DFT results

LaRh4Pb12 intermetallic [Im-3] / DFT-r2SCAN / theoretical density 10.96 g/cc / E_coh 3.64 eV per atom / electronic density of states at the Fermi level N(E_F) 0.705 per eV per atom
Li3Ga intermetallic [Pmma] / DFT-r2SCAN / theoretical density 2.24 g/cc / formation energy with respect to competing phases 31 meV/atom / E_coh 2.10 eV per atom / electronic density of states at the Fermi level N(E_F) 0.32 per eV per atom
Ni2NbSn intermetallic [Fm-3m] / DFT-r2SCAN / theoretical density 9.40 g/cc / formation energy with respect to competing phases 87 meV/atom / E_coh 4.95 eV per atom / electronic density of states at the Fermi level N(E_F) 0.51 per eV per atom; vs lab value: density = 9.34 g/cm³ (AlCu2Mn type, powder, X-ray density)
AgAu2Sn2 [P-3m1], no spin / DFT-r2SCAN / theoretical density 10.91 g/cc / E_coh 3.31 eV per atom / electronic density of states at the Fermi level N(E_F) 0.31 per eV per atom
TiIn intermetallic [P4/mmm] / DFT-r2SCAN / theoretical density 7.13 g/cc / electronic density of states at the Fermi level N(E_F) 0.69 per eV per atom
KIn3Sn intermetallic [P4/nmm] / DFT-r2SCAN / theoretical density 5.39 g/cc / formation energy with respect to competing phases -21 meV/atom / E_coh 2.51 eV per atom / electronic density of states at the Fermi level N(E_F) 0.23 per eV per atom
monoclinic PdBi2 / DFT-r2SCAN / theoretical density 11.31 g/cc / E_coh 3.08 eV per atom / electronic density of states at the Fermi level N(E_F) 0.363 per eV per atom; vs lab value: density = 11.65 g/cm³ (α, X-ray density)
LaAcF6 (lanthanum actinium fluoride) [P21/m] / DFT-PBEsol / theoretical density 6.78 g/cc
NaReO4 [P6222] / DFT-PBE / theoretical density 3.60 g/cc / formation energy with respect to competing phases 22 meV/atom / E_coh 5.42 eV per atom; vs lab value: NaReO4 (I41/a): density = 5.39 g/cm³ (298 K)
Cs2ScInBr6 [Fm-3m] / r2SCAN+rVV10 / theoretical density 4.04 g/cc / formation energy with respect to competing phases 39 meV/atom / E_coh 3.51 eV per atom
Mg2Ru4SnSb (magnesium ruthenium tin antimonide) [R-3m] / DFT-r2SCAN / theoretical density 9.34 g/cc / E_coh 4.48 eV per atom / electronic density of states at the Fermi level N(E_F) 0.828 per eV per atom
tetragonal CsAuCl3 perovskite [I4/mmm] / r2SCAN+rVV10 / theoretical density 4.98 g/cc / formation energy with respect to competing phases -29 meV/atom / E_coh 3.03 eV per atom
LiUN2 (lithium uranium nitride) [I41/amd] / DFT-r2SCAN / theoretical density 8.47 g/cc / E_coh 5.58 eV per atom
Na4H3(OH) [R3m] / rev-vdW-DF2 / theoretical density 1.61 g/cc / formation energy with respect to competing phases 21 meV/atom
rock-salt RbH [Fm-3m] / DFT-PBEsol / theoretical density 2.760 g/cc / average distance from each atom to its closest neighbor 2.963 Å / length of lattice vector a 5.926 Å / average distance from the Rb site to its 6 nearest neighbors 2.963 Å; vs lab value: density = 2.59 g/cm³ (rock salt, X-ray density), a = 6.04 Å (NaCl type (B1))
Ba3AsO [Cmcm] / r2SCAN+rVV10 / theoretical density 5.49 g/cc / E_coh 4.25 eV per atom / electronic density of states at the Fermi level N(E_F) 0.216 per eV per atom
Hf3Au2 intermetallic [P4/nmm] / DFT-r2SCAN / theoretical density 15.46 g/cc / formation energy with respect to competing phases 27 meV/atom / E_coh 5.67 eV per atom / electronic density of states at the Fermi level N(E_F) 0.41 per eV per atom
Li3Ba4AlP2 (lithium barium aluminum phosphide) [R3m] / BEEF-vdW / theoretical density 3.38 g/cc / electronic density of states at the Fermi level N(E_F) 0.36 per eV per atom
CeRh3B2 (cerium rhodium boride) [P6/mmm] / DFT-r2SCAN / theoretical density 9.78 g/cc / formation energy with respect to competing phases -17 meV/atom / E_coh 6.21 eV per atom / electronic density of states at the Fermi level N(E_F) 0.50 per eV per atom
Zn2(SeO3)Cl2 [P21/c] / r2SCAN+rVV10 / theoretical density 3.76 g/cc / formation energy with respect to competing phases 1 meV/atom / E_coh 3.46 eV per atom; vs lab value: Zn2(SeO3)Cl2 (sophiite, Pccn): density = 3.64 g/cm³ (from X-ray cell)
Sc2OsAl3 intermetallic [P63/mmc], spin-unpolarized / DFT-r2SCAN / theoretical density 5.84 g/cc / E_coh 5.17 eV per atom / electronic density of states at the Fermi level N(E_F) 0.68 per eV per atom
Ba2CdPtO4 (barium cadmium platinum oxide) [P4/mmm] / DFT-r2SCAN / theoretical density 8.01 g/cc / formation energy with respect to competing phases 159 meV/atom / E_coh 4.62 eV per atom / electronic density of states at the Fermi level N(E_F) 0.05 per eV per atom
Rb2TlPdCl5 (rubidium thallium palladium chloride) [Cmcm] / DFT-r2SCAN / theoretical density 4.26 g/cc / formation energy with respect to competing phases 65 meV/atom / E_coh 3.04 eV per atom
PtSnS (platinum tin sulfide) [Pca21] / r2SCAN+rVV10 / theoretical density 9.94 g/cc / formation energy with respect to competing phases -118 meV/atom / E_coh 4.90 eV per atom; vs lab value: PtSnS (orthorhombic): density = 10.06 g/cm³ (X-ray density)
Cs2MnI4 [Pnma] / r2SCAN+U+rVV10 / theoretical density 4.21 g/cc / formation energy with respect to competing phases 9 meV/atom
Rb3CoFe3O8 [P1] / r2SCAN+U / theoretical density 3.83 g/cc
GdFe4Ga2Al6 [Immm] / DFT-PBE / theoretical density 5.93 g/cc / formation energy with respect to competing phases 19 meV/atom / E_coh 4.18 eV per atom / electronic density of states at the Fermi level N(E_F) 0.59 per eV per atom
NiTcO3 [R3c] / r2SCAN+U / theoretical density 6.51 g/cc / formation energy with respect to competing phases 33 meV/atom
CoO(OH) [P21/c] / r2SCAN+rVV10 / theoretical density 5.65 g/cc / E_coh 4.55 eV per atom; vs lab value: CoO(OH) (heterogenite, R-3m): density = 4.931 g/cm³ (calculated from X-ray cell)
MgZnGa intermetallic [P4/nmm] / DFT-PBEsol / theoretical density 5.02 g/cc / electronic density of states at the Fermi level N(E_F) 0.24 per eV per atom
mcconnellite (CuCrO2) / r2SCAN+rVV10 / theoretical density 5.72 g/cc / formation energy with respect to competing phases -41 meV/atom / E_coh 5.19 eV per atom
Ta2RhIrSn2 intermetallic [Pmmn] / r2SCAN+rVV10 / theoretical density 14.48 g/cc / formation energy with respect to competing phases 294 meV/atom / E_coh 6.45 eV per atom / electronic density of states at the Fermi level N(E_F) 0.60 per eV per atom